According to r2SCAN, Ca6Si6O17(OH)2 [P-1] has a conventional cell volume of 440.9 Å³ and a number of atoms in the cell of 33.